Computed values

HSE06 with spin–orbit coupling predicts that holes in CaMoO4 in I41/amd (remark: The holes are so heavy that they may hop rather than move in bands, which the calculation assumes) has a Seebeck coefficient at 900 K and a carrier concentration of 1e+18 cm⁻³ of 905 μV K⁻¹, a Seebeck coefficient at 900 K and a carrier concentration of 1e+19 cm⁻³ of 707 μV K⁻¹, a Seebeck coefficient at 900 K and a carrier concentration of 1e+20 cm⁻³ of 509 μV K⁻¹ and a Seebeck coefficient at 900 K and a carrier concentration of 1e+21 cm⁻³ of 311 μV K⁻¹.
HSE06 with spin–orbit coupling predicts that p-type transport in CaCu₄As₂ in R-3m has a Seebeck coefficient at 900 K and a carrier concentration of 1e+18 cm⁻³ of -26 μV K⁻¹, a Seebeck coefficient at 900 K and a carrier concentration of 1e+19 cm⁻³ of -26 μV K⁻¹, a Seebeck coefficient at 900 K and a carrier concentration of 1e+20 cm⁻³ of -26 μV K⁻¹ and a Seebeck coefficient at 900 K and a carrier concentration of 1e+21 cm⁻³ of -20 μV K⁻¹.
HSE06 with spin–orbit coupling predicts that p-type transport in dibarium titanate in I4/mmm has a Seebeck coefficient at 900 K and a carrier concentration of 1e+18 cm⁻³ of 800 μV K⁻¹, a Seebeck coefficient at 900 K and a carrier concentration of 1e+19 cm⁻³ of 602 μV K⁻¹, a Seebeck coefficient at 900 K and a carrier concentration of 1e+20 cm⁻³ of 404 μV K⁻¹ and a Seebeck coefficient at 900 K and a carrier concentration of 1e+21 cm⁻³ of 213 μV K⁻¹.
HSE06 with spin–orbit coupling gives electrons in Sb4Se3S3 in P21/m a Seebeck coefficient at 900 K and a carrier concentration of 1e+18 cm⁻³ of -605 μV K⁻¹, a Seebeck coefficient at 900 K and a carrier concentration of 1e+19 cm⁻³ of -407 μV K⁻¹, a Seebeck coefficient at 900 K and a carrier concentration of 1e+20 cm⁻³ of -214 μV K⁻¹ and a Seebeck coefficient at 900 K and a carrier concentration of 1e+21 cm⁻³ of -65 μV K⁻¹.
HSE06 with spin–orbit coupling gives p-type transport in In₂SiS₃ in P-1 a Seebeck coefficient at 900 K and a carrier concentration of 1e+18 cm⁻³ of 536 μV K⁻¹, a Seebeck coefficient at 900 K and a carrier concentration of 1e+19 cm⁻³ of 375 μV K⁻¹, a Seebeck coefficient at 900 K and a carrier concentration of 1e+20 cm⁻³ of 184 μV K⁻¹ and a Seebeck coefficient at 900 K and a carrier concentration of 1e+21 cm⁻³ of 52 μV K⁻¹.
r2SCAN with spin–orbit coupling gives p-type transport in 6H-perovskite Ba₃ZnSb₂O₉ a Seebeck coefficient at 900 K and a carrier concentration of 1e+18 cm⁻³ of 829 μV K⁻¹, a Seebeck coefficient at 900 K and a carrier concentration of 1e+19 cm⁻³ of 630 μV K⁻¹, a Seebeck coefficient at 900 K and a carrier concentration of 1e+20 cm⁻³ of 432 μV K⁻¹ and a Seebeck coefficient at 900 K and a carrier concentration of 1e+21 cm⁻³ of 235 μV K⁻¹.
HSE06 with spin–orbit coupling gives electrons in HfS2 in P21/m a Seebeck coefficient at 900 K and a carrier concentration of 1e+18 cm⁻³ of -613 μV K⁻¹, a Seebeck coefficient at 900 K and a carrier concentration of 1e+19 cm⁻³ of -416 μV K⁻¹, a Seebeck coefficient at 900 K and a carrier concentration of 1e+20 cm⁻³ of -237 μV K⁻¹ and a Seebeck coefficient at 900 K and a carrier concentration of 1e+21 cm⁻³ of -125 μV K⁻¹.
r2SCAN with spin–orbit coupling gives conduction electrons in Ga₄SiO₈ in C2/m a Seebeck coefficient at 900 K and a carrier concentration of 1e+18 cm⁻³ of -492 μV K⁻¹, a Seebeck coefficient at 900 K and a carrier concentration of 1e+19 cm⁻³ of -296 μV K⁻¹ and a Seebeck coefficient at 900 K and a carrier concentration of 1e+20 cm⁻³ of -124 μV K⁻¹.
r2SCAN with spin–orbit coupling predicts that conduction electrons in CaBiO₃ in R3 (remark: The electrons are so heavy that they may hop rather than move in bands, which the calculation assumes) has a Seebeck coefficient at 900 K and a carrier concentration of 1e+18 cm⁻³ of -826 μV K⁻¹, a Seebeck coefficient at 900 K and a carrier concentration of 1e+19 cm⁻³ of -627 μV K⁻¹, a Seebeck coefficient at 900 K and a carrier concentration of 1e+20 cm⁻³ of -428 μV K⁻¹ and a Seebeck coefficient at 900 K and a carrier concentration of 1e+21 cm⁻³ of -226 μV K⁻¹.
r2SCAN with spin–orbit coupling predicts that p-type transport in ADP (ADP) in I-42d (remark: The holes are so heavy that they may hop rather than move in bands, which the calculation assumes) has a Seebeck coefficient at 900 K and a carrier concentration of 1e+18 cm⁻³ of 888 μV K⁻¹, a Seebeck coefficient at 900 K and a carrier concentration of 1e+19 cm⁻³ of 690 μV K⁻¹, a Seebeck coefficient at 900 K and a carrier concentration of 1e+20 cm⁻³ of 492 μV K⁻¹ and a Seebeck coefficient at 900 K and a carrier concentration of 1e+21 cm⁻³ of 292 μV K⁻¹.
r2SCAN with spin–orbit coupling gives conduction electrons in ordered Hg₀.₇₅Cd₀.₂₅Te in Pmn2₁ (remark: The undoped crystal's own electrons and holes change the coefficient by 10 μV/K or more up to 10¹⁸ per cm³ at 300 K, up to 10¹⁸ at 600 K and up to 10¹⁹ at 900 K, and the second set's often at heavier doping and lower temperature too. Those values hang on the gap, and on giving electrons and holes the same relaxation time. r2SCAN can close a real gap) a Seebeck coefficient at 900 K and a carrier concentration of 1e+18 cm⁻³ of -74 μV K⁻¹ and a Seebeck coefficient at 900 K and a carrier concentration of 1e+19 cm⁻³ of -92 μV K⁻¹.
HSE06 with spin–orbit coupling gives conduction electrons in lanthanum zirconium oxide in Cmc2₁ a Seebeck coefficient at 900 K and a carrier concentration of 1e+18 cm⁻³ of -661 μV K⁻¹, a Seebeck coefficient at 900 K and a carrier concentration of 1e+19 cm⁻³ of -463 μV K⁻¹, a Seebeck coefficient at 900 K and a carrier concentration of 1e+20 cm⁻³ of -265 μV K⁻¹ and a Seebeck coefficient at 900 K and a carrier concentration of 1e+21 cm⁻³ of -77 μV K⁻¹.
r2SCAN with spin–orbit coupling predicts that conduction electrons in barite-type potassium chlorate(VII) has a Seebeck coefficient at 900 K and a carrier concentration of 1e+18 cm⁻³ of -572 μV K⁻¹, a Seebeck coefficient at 900 K and a carrier concentration of 1e+19 cm⁻³ of -375 μV K⁻¹ and a Seebeck coefficient at 900 K and a carrier concentration of 1e+20 cm⁻³ of -188 μV K⁻¹.
HSE06 with spin–orbit coupling predicts that p-type transport in Ag₂CdSiSe₂S₂ in Fmm2 has a Seebeck coefficient at 900 K and a carrier concentration of 1e+18 cm⁻³ of 700 μV K⁻¹, a Seebeck coefficient at 900 K and a carrier concentration of 1e+19 cm⁻³ of 502 μV K⁻¹, a Seebeck coefficient at 900 K and a carrier concentration of 1e+20 cm⁻³ of 307 μV K⁻¹ and a Seebeck coefficient at 900 K and a carrier concentration of 1e+21 cm⁻³ of 129 μV K⁻¹.
HSE06 with spin–orbit coupling predicts that conduction electrons in lithium bitartrate in P2₁ has a Seebeck coefficient at 900 K and a carrier concentration of 1e+18 cm⁻³ of -824 μV K⁻¹, a Seebeck coefficient at 900 K and a carrier concentration of 1e+19 cm⁻³ of -625 μV K⁻¹, a Seebeck coefficient at 900 K and a carrier concentration of 1e+20 cm⁻³ of -426 μV K⁻¹ and a Seebeck coefficient at 900 K and a carrier concentration of 1e+21 cm⁻³ of -223 μV K⁻¹.
r2SCAN with spin–orbit coupling gives electrons in La3WO6(BO3) in P63 (remark: The electrons are so heavy that they may hop rather than move in bands, which the calculation assumes) a Seebeck coefficient at 900 K and a carrier concentration of 1e+18 cm⁻³ of -761 μV K⁻¹, a Seebeck coefficient at 900 K and a carrier concentration of 1e+19 cm⁻³ of -563 μV K⁻¹, a Seebeck coefficient at 900 K and a carrier concentration of 1e+20 cm⁻³ of -364 μV K⁻¹ and a Seebeck coefficient at 900 K and a carrier concentration of 1e+21 cm⁻³ of -162 μV K⁻¹.